RbVBr<sub>3</sub> (space group P6<sub>3</sub>cm) by r²SCAN+U+rVV10 -> formation energy -1.56 eV per atom
Li5USe5 (space group C2/m) by DFT (r2SCAN) -> formation energy -1.39 eV per atom
Ge<sub>2</sub>Sb<sub>2</sub>S<sub>7</sub> (space group Fdd2) by DFT (r2SCAN) -> formation energy -0.34 eV per atom
RbCu<sub>2</sub>VTe<sub>4</sub> (space group Ama2) by DFT (r2SCAN) -> formation energy -0.53 eV per atom
CsCu<sub>2</sub>F<sub>4</sub> (space group C2/c) by r²SCAN+U -> formation energy -2.00 eV per atom
ZrTi5Zn4 (space group P4/mmm) by DFT (r2SCAN) -> formation energy -0.16 eV per atom
BaAg (space group Pnma) by DFT-LDA (remark: doubtful: it includes the strain energy of another functional's geometry) -> formation energy -0.21 eV per atom
K<sub>2</sub>EuIrO<sub>6</sub> (space group Fm-3m) by DFT (r2SCAN) -> formation energy -1.70 eV per atom
Au<sub>3</sub>Sb (space group Pmmn) by DFT (r2SCAN) -> formation energy 0.07 eV per atom
Sr<sub>3</sub>Zn<sub>2</sub>Sn<sub>7</sub> (space group Cmmm) by DFT (r2SCAN) -> formation energy -0.39 eV per atom
PbHfS<sub>3</sub> (space group Pnma) by DFT (r2SCAN) -> formation energy -1.36 eV per atom
GaAl<sub>3</sub>O<sub>6</sub> (space group Pc), no spin by DFT (r2SCAN) -> formation energy -2.99 eV per atom
L12 Ni<sub>3</sub>Si by DFT (r2SCAN) -> formation energy -0.43 eV per atom [experimental value: formation enthalpy = -149.1 kJ/mol (298 K)]
RuSi64 (space group P-43m) by DFT (r2SCAN) -> formation energy 0.02 eV per atom
C<sub>20</sub>H<sub>12</sub>ClO<sub>2</sub>PS (space group P-1) by r²SCAN+rVV10 -> formation energy -0.10 eV per atom
C<sub>16</sub>H<sub>15</sub>NOS (space group Cc) by r²SCAN+rVV10 -> formation energy -0.07 eV per atom
Sr<sub>2</sub>TiO<sub>3</sub>F<sub>2</sub> (space group P4/nmm) by DFT (r2SCAN) -> formation energy -3.68 eV per atom
MnO (space group Pca2<sub>1</sub>) by r²SCAN+U -> formation energy -1.95 eV per atom [experimental value: MnO (cubic, Fm-3m): formation enthalpy = -385.1 kJ/mol (298 K)]
Ag<sub>3</sub>TeSe<sub>4</sub> (space group C2/m) by DFT (r2SCAN) -> formation energy -0.05 eV per atom
CaRuB<sub>4</sub> (space group Cmmm) by DFT (r2SCAN) -> formation energy -0.44 eV per atom
Pd<sub>4</sub>InGe (space group Pnma) by DFT (r2SCAN) -> formation energy -0.51 eV per atom
YZr<sub>11</sub> (space group P6/mmm) by DFT (r2SCAN) -> formation energy 0.07 eV per atom
Ga<sub>5</sub>Al<sub>3</sub>NSb<sub>7</sub> (space group Pmm2) by vdW-DF2 (remark: doubtful: it includes the strain energy of another functional's geometry) -> formation energy -0.08 eV per atom
BaSrC4 (space group C2) by DFT (r2SCAN) -> formation energy -0.11 eV per atom
Na2Pb2US6 (space group C2/m) by r²SCAN+rVV10 -> formation energy -1.14 eV per atom
CsScS<sub>2</sub> (space group P3<sub>1</sub>21) by DFT (r2SCAN) -> formation energy -1.86 eV per atom
HfGe2 (space group Cmcm) by hybrid DFT (HSE06) (remark: doubtful: it includes the strain energy of another functional's geometry) -> formation energy -0.52 eV per atom
TiIr<sub>2</sub>Cu (space group P4/mmm) by WC -> formation energy -0.51 eV per atom
KLiV<sub>2</sub>O<sub>6</sub> (space group C2/c) by DFT (r2SCAN) -> formation energy -2.53 eV per atom
TaRu<sub>2</sub>P (space group Cmcm) by DFT (r2SCAN) -> formation energy -0.61 eV per atom
UHo3Rb3S8 (space group R-3m) by r²SCAN+rVV10 -> formation energy -2.10 eV per atom
CaZnGe (space group P4/nmm) by DFT (PBEsol) -> formation energy -0.53 eV per atom